Simulation summary

Ti3NbSn2 (space group P-3m1) was studied in r2SCAN meta-GGA, where its Nb-site V_zz equals 0.36 ×10²¹ V/m², its asymmetry parameter η of the Nb EFG tensor equals 0.00, its Nb quadrupolar coupling magnitude equals 2.76 MHz, its highest NQR transition frequency for Nb equals 0.460 MHz, its Sn-site V_zz equals 3.79 ×10²¹ V/m² and its asymmetry parameter η of the Sn EFG tensor equals 0.00.

Within r2SCAN meta-GGA, Ti5SiSb3 (space group No. 193) is found to have a Si-site V_zz of 3.67 ×10²¹ V/m², an asymmetry parameter η of the Si EFG tensor of 0.00, a Sb-site V_zz of -10.3 ×10²¹ V/m², an asymmetry parameter η of the Sb EFG tensor of 0.66, a Sb quadrupolar coupling magnitude of 135 MHz and a highest NQR transition frequency for Sb of 37.8 MHz.

Within r2SCAN meta-GGA, Ti3Rh4Si (space group No. 51) is found to have a Si-site V_zz of -0.61 ×10²¹ V/m² and an asymmetry parameter η of the Si EFG tensor of 0.67.

CsMg4SbAs2 (space group No. 123) was studied in r²SCAN+rVV10, where its As-site V_zz equals -2.60 ×10²¹ V/m², its asymmetry parameter η of the As EFG tensor equals 0.00, its As quadrupolar coupling magnitude equals 19.5 MHz and its highest NQR transition frequency for As equals 9.76 MHz.